## Mn(PO₄)F(100) surface in P1̄, top layer half a plane of Mn, then F
r2SCAN+U results
tensile surface stress averaged over directions: -1.3 N/m

## ZrPtAl in P-62m, (10-10) surface, ending in Zr over Pt
r2SCAN results
tensile surface stress averaged over directions: 1.4 N/m

## intermetallic TiCu₂(110) surface in Cmcm, top layer Cu, then Ti
r2SCAN results
tensile surface stress averaged over directions: 1.5 N/m

## MgFe(CO3)2 in P-1, (011) surface, ending in 2 O over MgFeC2O2
r2SCAN+U results
tensile surface stress averaged over directions: 1.2 N/m